Calculated properties

formula  symmetry  case  theory  E_form (EF at midgap) [eV]
La4Bi2S9  Pnma  Sn on Bi's site, site 4c at 0.43 0.25 0.44, in the growth that favours it most  r2SCAN+rVV10 with HSE06 band edges  0.82